Within HSE06, the point defect Se_i in tungsten molybdenum selenide (W7MoSe16) (P-6m2) (remark: further charges may be stable) is found to have a transition level above valence band (0/-2) of 1.45 eV and a transition level below conduction band (0/-2) of 0.04 eV. Within DD-RSH-CAM, the point defect H_i in Sb4P6Se18 (P21/c) is found to have a transition level above valence band (+1/-1) of 1.43 eV and a transition level below conduction band (+1/-1) of 0.79 eV. Ba vacancy in Ba2HfO4 (I4/mmm) was studied in r2SCAN with HSE06 band edges, where its transition level above valence band (-1/-2) equals 1.07 eV and its transition level below conduction band (-1/-2) equals 3.79 eV. The point defect O_i in rubidium thorium molybdenum oxide (Rb4ThMo4O16) (C2/c) was studied in r2SCAN with HSE06 band edges (remark: further charges may be stable), where its transition level above valence band (+2/+1) equals 0.11 eV, its transition level below conduction band (+2/+1) equals 5.04 eV, its transition level above valence band (+1/0) equals 1.45 eV, its transition level below conduction band (+1/0) equals 3.69 eV, its transition level above valence band (0/-2) equals 2.95 eV and its transition level below conduction band (0/-2) equals 2.20 eV. Within HSE06, the point defect Li_Zn in ilmenite-type SnZnO3 (remark: further charges may be stable) is found to have a transition level above valence band (0/-1) of 0.64 eV and a transition level below conduction band (0/-1) of 2.71 eV. Within r2SCAN with HSE06 band edges, the point defect Li_Mg in barium magnesium titanium nitride (BaMg3TiN4) (Cm) (Wyckoff position 2a (0.18, 0, 0.56)) is found to have a transition level above valence band (0/-1) of 0.73 eV and a transition level below conduction band (0/-1) of 2.60 eV. The point defect Se_Cd in cubic CdSe (F-43m) was studied in DD-RSH-CAM, where its transition level above valence band (+2/+1) equals 0.44 eV, its transition level below conduction band (+2/+1) equals 1.58 eV, its transition level above valence band (+1/0) equals 0.83 eV, its transition level below conduction band (+1/0) equals 1.19 eV, its transition level above valence band (0/-1) equals 1.89 eV and its transition level below conduction band (0/-1) equals 0.12 eV. The point defect P_Se in lanthanum selenide (LaSe2) (P21/c) (4e site (0.5, 0.68, 0.38)) was studied in DD-RSH-CAM, where its transition level above valence band (0/-1) equals 0.00 eV and its transition level below conduction band (0/-1) equals 0.58 eV. The Mo_In-Zn_In complex in cubic In2O3 was studied in HSE06, where its transition level above valence band (+2/+1) equals 1.98 eV and its transition level below conduction band (+2/+1) equals 0.63 eV. Within PBE0, the point defect N_O in low quartz (SiO2) is found to have a transition level above valence band (+1/0) of 1.71 eV and a transition level above valence band (0/-1) of 4.14 eV. The point defect La_Hf in hafnium zirconium oxide (HfZrO4) (Pc) (chemically ordered alloy) was studied in HSE06, where its transition level above valence band (0/-1) equals 0.73 eV and its transition level below conduction band (0/-1) equals 4.85 eV. Within r2SCAN with HSE06 band edges, the point defect Cl_O in Ba3As2O8 (R-3m) (6c position, (x, y, z) = (0, 0, 0.33)) (remark: further charges may be stable) is found to have a transition level above valence band (+1/-1) of 3.60 eV and a transition level below conduction band (+1/-1) of 2.68 eV. Within r2SCAN with HSE06 band edges, the point defect Ho_Sr in aragonite-type SrCO3 (remark: 4f levels left out) is found to have a transition level above valence band (+1/-1) of 4.52 eV and a transition level below conduction band (+1/-1) of 1.93 eV. The point defect F_Se in AgLaBaSe2S (Cmcm) was studied in r2SCAN+rVV10 with HSE06 band edges (remark: further charges may be stable), where its transition level above valence band (+1/-1) equals 2.13 eV and its transition level below conduction band (+1/-1) equals 0.18 eV. Within r2SCAN with HSE06 band edges, Eu on Sb's site in BaSbO2Cl (Cmcm) (remark: further charges may be stable) is found to have a transition level above valence band (0/-1) of 2.34 eV and a transition level below conduction band (0/-1) of 1.64 eV. Within HSE06, the point defect Cs_Tm in cesium thulium sulfide (CsTmS2) (R-3m) (remark: further charges may be stable; 4f levels left out) is found to have a transition level above valence band (-1/-2) of 0.80 eV and a transition level below conduction band (-1/-2) of 2.20 eV. The point defect Zn_C in 4H-SiC (2b site (1/3, 2/3, 0.44)) was studied in r2SCAN with HSE06 band edges (remark: further charges may be stable), where its transition level above valence band (+4/+3) equals 0.26 eV, its transition level below conduction band (+4/+3) equals 2.88 eV, its transition level above valence band (+3/+2) equals 0.64 eV, its transition level below conduction band (+3/+2) equals 2.51 eV, its transition level above valence band (+2/+1) equals 1.00 eV and its transition level below conduction band (+2/+1) equals 2.14 eV. Within r2SCAN with HSE06 band edges, the point defect S_Hg in mercury zinc sulfide (HgZnS2) (Cm) (Wyckoff position 2a (0, 0, 0)) (remark: further charges may be stable) is found to have a transition level above valence band (+2/+1) of 0.09 eV, a transition level below conduction band (+2/+1) of 1.43 eV, a transition level above valence band (+1/0) of 0.70 eV and a transition level below conduction band (+1/0) of 0.82 eV. The point defect S_O in cubic Sc2O3 (Ia-3) was studied in HSE06 (remark: further charges may be stable), where its transition level above valence band (+4/+2) equals 1.61 eV, its transition level below conduction band (+4/+2) equals 4.10 eV, its transition level above valence band (+2/0) equals 2.03 eV and its transition level below conduction band (+2/0) equals 3.69 eV. The point defect Ca_Li in Li2CN2 (I4/mmm) was studied in HSE06, where its transition level above valence band (+1/0) equals 4.18 eV, its transition level below conduction band (+1/0) equals 0.72 eV, its transition level above valence band (0/-1) equals 4.39 eV and its transition level below conduction band (0/-1) equals 0.51 eV. H vacancy in C9H5N3 (P21/c) (site 4e at 0.16 0.6 0.57) was studied in r2SCAN+rVV10 with HSE06 band edges, where its transition level above valence band (+1/0) equals 1.42 eV and its transition level below conduction band (+1/0) equals 1.71 eV. The point defect S_Hg in mercury beryllium sulfide (HgBeS2) (Pna21) was studied in r2SCAN with HSE06 band edges, where its transition level above valence band (-1/-2) equals 1.73 eV and its transition level below conduction band (-1/-2) equals 0.85 eV. Within r²SCAN, the Be_Ga-Vac_Ga complex in beta-Ga2O3 (C2/m) (remark: Be_Ga–v_Ga can rearrange into a lower defect) is found to have a transition level above valence band (-2/-3) of 1.57 eV. Ca on Al's site next to Hf on Al's site in wurtzite AlN (P63mc) was studied in HSE06 (remark: at or just beyond a band edge in HSE06), where its transition level above valence band (-1/-2) equals 5.91 eV and its transition level below conduction band (-1/-2) equals -0.31 eV. Within r2SCAN with HSE06 band edges, Li on Mg's site in Cs4Mg3H10 (Cmce) (site 4a at 0 0 0) is found to have a transition level above valence band (+1/-1) of 2.15 eV and a transition level below conduction band (+1/-1) of 2.12 eV. Within r2SCAN with HSE06 band edges, the point defect Ti_i in calcium titanium oxide (Ca2Ti3O8) (C2/m) (remark: further charges may be stable) is found to have a transition level above valence band (+4/+3) of 3.43 eV and a transition level below conduction band (+4/+3) of 0.99 eV. Within DD-RSH-CAM, the point defect Ga_Si in α-Si3N4 (6c position, (x, y, z) = (0.09, 0.83, 0.29)) (remark: further charges may be stable) is found to have a transition level above valence band (+1/0) of 0.59 eV, a transition level below conduction band (+1/0) of 6.71 eV, a transition level above valence band (0/-1) of 1.51 eV and a transition level below conduction band (0/-1) of 5.78 eV. The point defect Al_Ge in SnMg2GeP4 (I-4) was studied in HSE06 (remark: further charges may be stable), where its transition level above valence band (0/-1) equals 0.09 eV and its transition level below conduction band (0/-1) equals 2.18 eV. Within HSE06, Au on Si's site next to Bi on Si's site in diamond cubic Si (Fd-3m) is found to have a transition level above valence band (+1/0) of 0.24 eV, a transition level below conduction band (+1/0) of 0.90 eV, a transition level above valence band (0/-1) of 0.71 eV and a transition level below conduction band (0/-1) of 0.43 eV. The point defect Te_Zn in Zn2TeSe (P3m1) (1b site (1/3, 2/3, 0.47)) was studied in r2SCAN+rVV10 with HSE06 band edges, where its transition level above valence band (-1/-2) equals 1.14 eV and its transition level below conduction band (-1/-2) equals 0.36 eV. The point defect Li_Ca in strontium calcium telluride (SrCa2Te3) (Immm) was studied in r2SCAN+rVV10 with HSE06 band edges (remark: further charges may be stable), where its transition level above valence band (0/-1) equals 0.19 eV and its transition level below conduction band (0/-1) equals 2.13 eV. Within HSE06, Zr on La's site in La2SiO5 (P21/c) (site 4e at 0.01 0.12 0.23) is found to have a transition level above valence band (+1/0) of 5.41 eV, a transition level below conduction band (+1/0) of 0.83 eV, a transition level above valence band (0/-1) of 5.74 eV, a transition level below conduction band (0/-1) of 0.50 eV, a transition level above valence band (-1/-2) of 5.91 eV and a transition level below conduction band (-1/-2) of 0.33 eV.